HSE06 + spin-orbit coupling gives hexagonal CuBaAs (space group #194) a m_h* in the heaviest direction of 0.77 mₑ, a DOS effective mass m*_DOS (holes) of 0.23 mₑ and a N_v at 300 K of 2.7e+18 cm⁻³.

HSE06 + spin-orbit coupling predicts that Cu2TiTe3 (space group C2/m) has a m_h* in the heaviest direction of 2.1 mₑ, a DOS effective mass m*_DOS (holes) of 0.68 mₑ and a N_v at 300 K of 1.4e+19 cm⁻³.

HSE06 gives Bi2MnTe4 (space group R-3m) a m_h* in the heaviest direction of 0.52 mₑ, a DOS effective mass m*_DOS (holes) of 0.49 mₑ and a N_v at 300 K of 8.6e+18 cm⁻³.